| crystal | space group | experiment | method | result |
|---|---|---|---|---|
| Cr₄PbS₈ | No. 12 | - | r²SCAN | energy above hull (E_hull) 45 meV/atom; cohesive energy 3.97 eV per atom; DOS at E_F 0.26 per eV per atom; unrenormalized Sommerfeld coefficient γ_0 7.9 mJ/(mol K²); mass per unit volume 3.97 g/cm^3; ΔE_f with SOC -0.841 eV per atom |
| Zr₂SeS₂ | No. 15 | - | r²SCAN | energy above hull (E_hull) 38 meV/atom; cohesive energy 5.70 eV per atom; DOS at E_F 0.48 per eV per atom; unrenormalized Sommerfeld coefficient γ_0 5.60 mJ/(mol K²); mass per unit volume 5.09 g/cm^3 |
| Y2Pd3Ga4Al | P-4m2 | - | r²SCAN | energy above hull (E_hull) 76 meV/atom; cohesive energy 4.34 eV per atom; DOS at E_F 0.51 per eV per atom; unrenormalized Sommerfeld coefficient γ_0 11.9 mJ/(mol K²); mass per unit volume 7.26 g/cm^3 |
| Sc4Pd5Pt | C2/m | - | r²SCAN | energy above hull (E_hull) 42 meV/atom; cohesive energy 5.19 eV per atom; DOS at E_F 0.51 per eV per atom; unrenormalized Sommerfeld coefficient γ_0 11.9 mJ/(mol K²); mass per unit volume 8.87 g/cm^3; ΔE_f with SOC -0.948 eV per atom |
| Ni₆ScGe₆ | No. 71 | Ni6ScGe6 (P6/mmm): density 7.72 g/cm³ | r²SCAN | energy above hull (E_hull) 39 meV/atom; cohesive energy 4.61 eV per atom; DOS at E_F 0.30 per eV per atom; unrenormalized Sommerfeld coefficient γ_0 9.1 mJ/(mol K²); mass per unit volume 8.04 g/cm^3 |
| InMnSr₂S₅ | No. 36 | - | r²SCAN | energy above hull (E_hull) 77 meV/atom; cohesive energy 4.17 eV per atom; DOS at E_F 0.08 per eV per atom; unrenormalized Sommerfeld coefficient γ_0 1.80 mJ/(mol K²); mass per unit volume 3.92 g/cm^3 |
| Rh₅Ca₁₂ | No. 87 | - | r²SCAN | energy above hull (E_hull) 69 meV/atom; cohesive energy 3.34 eV per atom; DOS at E_F 0.33 per eV per atom; unrenormalized Sommerfeld coefficient γ_0 13.3 mJ/(mol K²); mass per unit volume 3.69 g/cm^3 |
| CoSmSb₃ | No. 57 | - | r²SCAN | energy above hull (E_hull) 67 meV/atom; DOS at E_F 0.43 per eV per atom; unrenormalized Sommerfeld coefficient γ_0 5.10 mJ/(mol K²); mass per unit volume 8.19 g/cm^3; net magnetisation without the 4f contribution 0.00 μB per formula unit; ΔE_f with SOC -0.581 eV per atom |